First-principles data

With DFT (r2SCAN), we obtain for Ca<sub>2</sub>Y<sub>3</sub>Co<sub>5</sub>C<sub>5</sub> (space group P4<sub>2</sub>/mmc) a formation energy of -0.19 eV/atom. Calculations on SrCd<sub>5</sub>Cl<sub>12</sub> (space group C2/m) with r2SCAN+rVV10 yield a formation energy of -1.65 eV/atom. With DFT-PBEsol, we obtain for CuPd<sub>2</sub>In<sub>3</sub> (space group P-3m1) a formation energy of -0.33 eV/atom. Calculations on B3AlAsSb3 (space group R3m) with DFT (r2SCAN) yield a formation energy of 0.31 eV/atom. Calculations on CaGeTeSe (space group P2/m) with PET-MAD-S 1.6 (machine-learned potential) yield a formation energy of -1.01 eV/atom. Calculations on Al<sub>4</sub>P<sub>3</sub>N (space group P-43m) with PET-MAD-S 1.6 (machine-learned potential) yield a formation energy of -0.77 eV/atom. With DFT (r2SCAN), we obtain for Cu<sub>4</sub>AlGa<sub>3</sub>O<sub>8</sub> (space group P1) a formation energy of -1.56 eV/atom. With r2SCAN+rVV10, we obtain for DyHI<sub>2</sub> (space group R3m) a formation energy of -1.40 eV/atom.